DFT-HSE06 run on monoclinic MgS2O7 [C2] finished: cell volume V (Z = 2) = 287.4 Å³